Formula & Space group & System & Theory & Result \\
\hline
Bi2NiInO6 & Pc & - & r²SCAN+U & elastic constant (C46) -1.7 GPa \\
La$_7$As$_5$Te & Cmcm, orthorhombic & - & r²SCAN+rVV10 & net spin moment (with spin-orbit coupling) 0.89 μB per formula unit \\
Nb$_3$W & Pm-3n, cubic & sheared by +3.38% between the [001] and [110] axes & PET-OMat-S (machine-learned potential) & energy relative to the unstrained cell 2.985 meV/atom; shear stress 1.553 GPa \\
La8Ge5As & I-4 & - & r2SCAN & band centre from the Fermi level (filled shells, Ge 4p) -1.63 eV; electrons per atom (filled shells, As 4s) 1.5; band centre from the Fermi level (filled shells, As 4s) -10.66 eV; electrons per atom (filled shells, As 4p) 3.8; band centre from the Fermi level (filled shells, As 4p) -2.78 eV \\
Na$_2$SrOsO$_6$ & Fm-3m, cubic & - & HSE06 & formation energy -1.39 eV/atom \\
CaPt3As & I4mm & - & r2SCAN & states at the Fermi level per eV per atom of its element (Ca 3d) 0.32; states at the Fermi level per eV per atom of its element (Pt 5d) 0.42; states at the Fermi level per eV per atom of its element (As 4s) 0.082; states at the Fermi level per eV per atom of its element (As 4p) 0.47 \\
CaLa$_2$Pd$_9$ & P4/mmm, tetragonal & - & r2SCAN & absorption of a small sphere in water (400 to 700 nm) 11 μm²/μm³; absorption of a small sphere in water (700 to 1350 nm) 5.0 μm²/μm³ \\
tvalchrelidzeite (Hg$_3$SbAsS$_3$) & - & - & r²SCAN+rVV10 & quadrupole coupling size (As) 52.4 MHz; highest NQR line (As) 27.1 MHz \\